Compound; Space group; Method; Result
hexagonal ZnTe; P63mc, no. 186; HSE06 hybrid DFT; "volume of the unit cell 116.3 Å³; number of formula units Z 2; volume per atom 29.07 Å³"
monoclinic MgCu2Y2S5; P21/c, no. 14; r²SCAN+rVV10; "volume of the unit cell 1506 Å³; number of atoms in the cell 80"
monoclinic VZrHf2N2; Pm, no. 6; r2SCAN meta-GGA; "volume of the unit cell 85.57 Å³; number of formula units Z 1"
cubic PuYRa2O6; Fm-3m, no. 225; r²SCAN+U; "volume of the unit cell 676.0 Å³; number of formula units Z 4"
NbNiGe; Pnma; MACE-MPA-0 (machine-learned potential); "volume of the unit cell (Z = 4) 174.2 Å³; volume per atom 14.52 Å³"
tetragonal MgCsTeBr; P-42m, no. 111; r²SCAN+rVV10; volume of the unit cell (16 atoms) 605.9 Å³
SnGe3; P3m1; r2SCAN meta-GGA; volume of the unit cell (4 atoms) 103.2 Å³
tetragonal PbSn2SiO8; I-4m2, no. 119; revPBE; "volume of the unit cell 316.7 Å³; number of formula units Z 2; volume per atom 13.20 Å³"